Calculated properties

r²SCAN+rVV10 predicts that PtCoO<sub>2</sub>(0001) deposited on Y<sub>6</sub>WO<sub>12</sub>(10-11) has a smallest cross-interface atomic separation of 2.04 Å and an interface dipole of 3.30 eV.
r²SCAN+rVV10 predicts that Fe(110) on Al2O3(0001) (corundum structure) (remark: this method failed a lab check: a work of adhesion's change between two substrates) has a work of separation of 1.67 J/m², a W<sub>adh</sub> (upper limit 2 × metal surface energy) of 1.67 J/m² and a θ<sub>c</sub> of 114 degrees. Measurements on Fe on Al2O3 (α) find a work of adhesion of 0.8 J/m² (solid gamma-Fe, hydrogen atmosphere, high temperature, contact angle).
r2SCAN meta-GGA predicts that the 237Np Mössbauer spectrum of C15 NpRu<sub>2</sub> has a Np isomer shift relative to NpAl<sub>2</sub> of -14 mm/s and a quadrupole coupling eQV_zz at the Np site of 0.00 mm/s.
r²SCAN+rVV10 predicts that amorphous Sb<sub>41</sub>Te<sub>59</sub> (remark: a learned potential made the glass) has a mass per unit volume of 5.854 g cm⁻³, a Young's modulus E of 20.221 GPa, an average coordination number Z of 2.598, a mean bond length of 2.888 Å and a formation energy per atom of 0.009 eV atom⁻¹.
r2SCAN meta-GGA predicts that NiAs-type NiBi in P63/mmc (remark: metallic, and in good metals electrons carry most of the heat) has an electronic thermal conductivity from the Wiedemann–Franz law at 300 K of 72 W/m·K, a bulk-to-shear modulus ratio of 2.46, a speed of sound (longitudinal) of 3.69 km s⁻¹, a shear sound velocity of 1.90 km s⁻¹, an average sound velocity of 2.12 km s⁻¹, a Debye temperature (Θ<sub>D</sub>) of 236 K and a minimum lattice thermal conductivity of 0.58 W/m·K.
r²SCAN shifted to the HSE06 gap gives strontium manganese zirconium sulfide (Sr<sub>2</sub>MnZrS<sub>5</sub>) in Cmc2<sub>1</sub> a calculated absorption onset energy minus bandgap of 0.34 eV, a threshold energy for direct absorption of 10 per micrometer of 2.83 eV, an absorption coefficient at 589 nm from direct transitions of 1.2 per μm and an ideal solar cell efficiency for a 0.5 μm thick absorber with direct absorption only of 17.6 %.
r2SCAN meta-GGA gives Ca<sub>3</sub>GeN in Pm-3m an interband part of Im ε(ω) at a photon energy of 0.5 eV of 9.5, an interband part of Im ε(ω) at a photon energy of 0.75 eV of 17, an interband part of Im ε(ω) at a photon energy of 1 eV of 11, an interband part of Im ε(ω) at a photon energy of 1.25 eV of 5.1, an interband part of Im ε(ω) at a photon energy of 1.5 eV of 3.3 and an interband part of Im ε(ω) at a photon energy of 2 eV of 1.6.
r2SCAN meta-GGA predicts that Y<sub>2</sub>CS in P6<sub>3</sub>/mmc has a formation energy of -1.5 eV atom⁻¹.
HSE06 hybrid DFT gives the Mg-Y-Cu-Ni compound Mg<sub>3</sub>Y<sub>6</sub>Cu<sub>2</sub>Ni in Cmmm (-1% (010) biaxial strain) an electronic DOS in a window of about ±0.4 eV centered on the Fermi energy of 0.561 states/eV per atom.
r2SCAN meta-GGA gives the Y-Mg-Sn compound YMg<sub>2</sub>Sn<sub>2</sub> in Cmcm an interband part of Im ε(ω) at a photon energy of 0.5 eV of 81, an interband part of Im ε(ω) at a photon energy of 0.75 eV of 47, an interband part of Im ε(ω) at a photon energy of 1 eV of 36, an interband part of Im ε(ω) at a photon energy of 1.25 eV of 28, an interband part of Im ε(ω) at a photon energy of 1.5 eV of 33 and an interband part of Im ε(ω) at a photon energy of 2 eV of 26.
rigid-ion Morse (force field) predicts that tetragonal CaTiO3 in I4/mcm (-1.5% biaxial strain in the (001) plane) has a ΔE vs. the undeformed cell of 4.644 meV atom⁻¹ and an average of the two in-plane principal stresses (tension taken as positive) of -4.490 GPa.
r2SCAN meta-GGA predicts that the Mo-Ir-Pd compound Mo<sub>2</sub>Ir<sub>5</sub>Pd in Amm2 has a ρλ product along the least favorable axis of 15.4 ×10⁻¹⁶ Ω m².
r2SCAN meta-GGA predicts that K7Pd6Se12I in R3m has a B<sub>0</sub> of 29 GPa.
r2SCAN meta-GGA gives the Ca-Au-Sn compound Ca<sub>3</sub>Au<sub>2</sub>Sn<sub>3</sub> in Cmcm a small-sphere absorption in water over the 400–700 nm range of 15 μm²/μm³ and a small-sphere absorption in water over the 700–1350 nm range of 6.3 μm²/μm³.
r²SCAN+rVV10 predicts that In3ThCl7 in Cm has a Bader volume averaged over In sites of 31.0 Å3, a Bader volume averaged over Th sites of 19.9 Å3 and a Bader volume averaged over Cl sites of 32.3 Å3.
r2SCAN meta-GGA predicts that Sr2CaZn3Sn4 in P-4m2 has a 4d-projected local density of states at the Fermi level per eV per strontium atom of 0.17, a 3d-projected local density of states at the Fermi level per eV per calcium atom of 0.13, a 3d-projected local density of states at the Fermi level per eV per zinc atom of 0.007, a 5s-projected local density of states at the Fermi level per eV per tin atom of 0.043 and a 5p-projected local density of states at the Fermi level per eV per tin atom of 0.29.
r²SCAN+rVV10 gives orthorhombic CsCaI<sub>3</sub> in Pnma a one-dimensional rms displacement of Cs atoms at 0 K of 0.058 Å, a one-dimensional rms displacement of Ca atoms at 0 K of 0.056 Å and a one-dimensional rms displacement of I atoms at 0 K of 0.054 Å.
r2SCAN meta-GGA predicts that Y2Sc2Sn2C in I4/mmm has a real part of the dielectric constant at a wavelength of 633 nm of 7.6 and an optical dielectric constant (imaginary part, 633 nm) of 20.
r2SCAN meta-GGA gives palladium zirconium sulfide (PdZr<sub>2</sub>S<sub>4</sub>) in Cm a bulk-to-shear modulus ratio of 2.40, a speed of sound (longitudinal) of 4.66 km s⁻¹, a shear sound velocity of 2.41 km s⁻¹, an average sound velocity of 2.70 km s⁻¹, a Debye temperature (Θ<sub>D</sub>) of 290 K and a minimum lattice thermal conductivity of 0.69 W/m·K.
r2SCAN meta-GGA gives amorphous GeO<sub>2</sub>-TiO<sub>2</sub>-SiO<sub>2</sub>-Ta<sub>2</sub>O<sub>5</sub> (29.3 mol% TiO<sub>2</sub>, 26.1 mol% SiO<sub>2</sub> and 8.7 mol% Ta<sub>2</sub>O<sub>5</sub>, balance GeO<sub>2</sub>) (remark: a learned potential made the glass) a total dielectric constant (electronic + ionic) of 8.083.
r2SCAN meta-GGA predicts that BaAg2SnF8 in P2/m has an electric field gradient (EFG) V<sub>zz</sub> at tin nuclei of 8.48 ×10²¹ V/m² and an asymmetry parameter η of the Sn EFG tensor of 0.22.
MACE-MPA-0+D3(BJ) (machine-learned potential) predicts that scandium yttrium gallium nitride (ScY<sub>3</sub>Ga<sub>2</sub>N<sub>6</sub>) in P3m1 has an elastic stiffness coefficient c<sub>44</sub> of 52.98 GPa, a Poisson's ratio ν<sub>H</sub> in the Hill approximation of 0.352, a polycrystalline longitudinal sound velocity of 5.655 km s⁻¹, a S-wave velocity of the polycrystalline material of 2.701 km s⁻¹ and a Θ<sub>D</sub> (elastic) of 365.1 K.
r2SCAN meta-GGA gives N7Si4SrYb in P63mc a volume per atom of 12 Å³ per atom.
DFT (PBEsol) predicts that the Li-Zr-Pt compound LiZrPt<sub>2</sub> in P4/mmm (remark: without LO-TO splitting) has a top zone-centre optical mode of 495 cm^-1.